First-principles data

Crystal & Space group & Theory & Result \\
\hline
Y$_2$Mg$_3$Ag$_2$ & C2/m & r²SCAN & optical reflectivity R at 450 nm 55 %; optical reflectivity R at 550 nm 63 %; optical reflectivity R at 633 nm 63 %; optical reflectivity R at 650 nm 64 % \\
Rb$_2$Li$_2$PuO$_4$ & C2/m & r²SCAN shifted to the HSE06 gap & E$_{onset}$ (direct absorption, α = 1/μm) 3.65 eV; computed onset energy in excess of the band gap E$_g$ 0.16 eV; E$_{onset}$ (direct absorption, α = 10/μm) 4.98 eV; absorption coefficient at 589 nm from direct transitions 0.00 per μm; η$_{max}$ of an ideal 0.5 μm thick solar cell (direct transitions only) 0.4 % \\